Calculated properties

Calculations on ZrWSi2O8 (No. 6) with DFT (PBE) yield a unit cell volume (Z = 1) of 120.6 Å³.
With MACE-MPA-0 (machine-learned potential), we obtain for Ga4AlBN6 (No. 156) a cell volume of 126.4 Å³, a number of formula units Z of 1 and a volume per atom of 10.53 Å³.
With r²SCAN+D3, we obtain for inverse Heusler CoFe2Si (No. 216) a conventional cell volume of 170.1 Å³ and a number of formula units Z of 4.
With r2SCAN meta-GGA, we obtain for NbC (niobium carbide) (No. 194) a unit cell volume (4 atoms) of 52.63 Å³.
Calculations on Ba2SnTiO6 (Pmm2) with r2SCAN meta-GGA yield a cell volume (Z = 1) of 135.5 Å³.
With GFN1-xTB (tight binding), we obtain for In5N4P (R3m) a conventional cell volume (hexagonal axes) of 572.7 Å³ and a number of formula units Z of 3.
With r²SCAN+D3(BJ), we obtain for AsTeCl (No. 186) a volume of the conventional unit cell of 160.4 Å³ and a number of formula units Z of 2.
With r²SCAN+rVV10, we obtain for HfBiSe (No. 156) a cell volume (Z = 1) of 80.64 Å³.
Calculations on CsNaZnO2 (C2/c) with r²SCAN+D3(BJ)-ATM yield a volume of the unit cell of 326.6 Å³, a number of atoms in the cell of 20 and a volume per atom of 16.33 Å³.
With DFT (PBEsol), we obtain for Ge3SeSTe (No. 15) a conventional cell volume of 530.4 Å³ and a number of atoms in the cell of 24.
With DFT (PBE), we obtain for SrAs2O6 (No. 162) a volume of the unit cell of 117.2 Å³ and a number of formula units Z of 1.
With r2SCAN meta-GGA, we obtain for AlCo2 (No. 62) a unit cell volume (12 atoms) of 141.7 Å³ and a volume per atom of 11.81 Å³.
With PET-OMat-S+D3(BJ) (machine-learned potential), we obtain for PtS2 (platinum disulfide) (No. 164) a conventional cell volume of 51.75 Å³ and a number of atoms in the cell of 3.
Calculations on TaPb2FeSe6 (No. 225) with DFT (PBE) yield a unit-cell volume of 1014 Å³, a number of atoms in the cell of 40 and a volume per atom of 25.34 Å³.
With r²SCAN0, we obtain for γ-tungsten oxide (W18O49) a cell volume (Z = 1) of 864.3 Å³ and a volume per atom of 12.90 Å³.
Calculations on CuPdLaCa (No. 6) with r²SCAN+SOC yield a unit-cell volume of 98.05 Å³ and a number of formula units Z of 1.
Calculations on AgAuZnLa (No. 160) with r²SCAN+SOC yield a unit cell volume (hexagonal axes, Z = 3) of 267.8 Å³.
With r²SCANh, we obtain for mullite-type Fe4Bi2O9 a unit cell volume of 405.0 Å³, a number of formula units Z of 2 and a volume per atom of 13.50 Å³.
With DFT-LDA, we obtain for Pt3S2Se2Te2 (P3m1) (remark: doubtful: it relaxed to a cell whose proportions differ from the given one's by over 8%) a conventional cell volume of 177.9 Å³ and a number of formula units Z of 1.
Calculations on Hg2Cd3S3Se2 (Imm2) with HSE06 hybrid DFT yield a unit-cell volume (20 atoms) of 542.1 Å³.
Calculations on Ag4TeO5 (No. 2) with SevenNet-0 (machine-learned potential) yield a volume of the conventional unit cell (Z = 2) of 297.9 Å³ and a volume per atom of 14.89 Å³.
With r2SCAN meta-GGA, we obtain for IrRu2Ni2 (No. 11) a cell volume V (10 atoms) of 125.2 Å³.
Calculations on Na2ZnSiS4 (I-4) with optB88-vdW yield a cell volume (16 atoms) of 353.7 Å³.
With DFT (PBEsol), we obtain for Mg3CdSe2Te2 (No. 160) a volume of the unit cell (hexagonal axes) of 720.0 Å³, a number of formula units Z of 3 and a volume per atom of 30.00 Å³.
Calculations on InTlCl2F4 (No. 12) with PET-MAD-S 1.6 (machine-learned potential) yield a cell volume of 284.8 Å³ and a number of formula units Z of 2.
Calculations on CdNa2SiS4 (No. 121) with r2SCAN meta-GGA yield a unit cell volume (16 atoms) of 388.0 Å³ and a volume per atom of 24.25 Å³.
With Stillinger-Weber (force field), we obtain for Hg4CdZnS2Se4 (No. 8) a conventional cell volume of 625.7 Å³, a number of atoms in the cell of 24 and a volume per atom of 26.07 Å³.
With HSE06 hybrid DFT, we obtain for Ge5Si3 (No. 160) a volume of the conventional unit cell (hexagonal axes) of 522.3 Å³, a number of formula units Z of 3 and a volume per atom of 21.76 Å³.
With r²SCAN+rVV10, we obtain for C14H12N4O4 (P-1) a volume of the unit cell of 650.8 Å³ and a number of atoms in the cell of 68.
Calculations on ThNAt (P4/nmm) with r²SCAN+D3(BJ) yield a conventional cell volume (Z = 2) of 165.2 Å³.
Calculations on hexacelsian (barium aluminosilicate) (No. 165) with DFT (PBEsol) yield a unit cell volume of 379.1 Å³, a number of formula units Z of 2 and a volume per atom of 14.58 Å³.
With r2SCAN meta-GGA, we obtain for LuEuSe2 (No. 166) a volume of the unit cell (hexagonal axes, Z = 3) of 298.0 Å³ and a volume per atom of 24.83 Å³.